hybrid DFT (HSE06) run on FrCdAs (P-6m2) finished: volume = 36.6 Å³/atom
DFT (r2SCAN) run on hexagonal Hf6GeBi2 (P-62m) finished: interband ε2 (0.5 eV) = 29, interband ε2 (0.75 eV) = 35, interband ε2 (1 eV) = 32, interband ε2 (1.25 eV) = 33, interband ε2 (1.5 eV) = 29, interband ε2 (2 eV) = 30